KSmPdO3 [C2/m] was studied in r²SCAN, where its electron occupation of the 2p subshell per oxygen atom equals 5.0 and its occupied O 2p band center relative to the valence band maximum equals -2.88 eV.